First-principles data

PBEsol+DMFT gives a thin film exposing the (0001) face of Mo1 Ru2 (~13 Å thick, outermost Ru replaced by Ni) a Sommerfeld coefficient γ of 7.422 mJ/(mol K²).
PBEsol+DMFT predicts that C1 Ti3 (Immm, orthorhombic) has a Sommerfeld coefficient γ of 11.008 mJ/(mol K²).
PBEsol+DMFT predicts that Nb2CrMn (Fm-3m) has a Sommerfeld coefficient γ of 9.152 mJ/(mol K²).
PBEsol+DMFT predicts that the (110) surface of Ni5As (C2/m) (4.1 Å film) has a Sommerfeld coefficient γ of 65.70 mJ/(mol K²).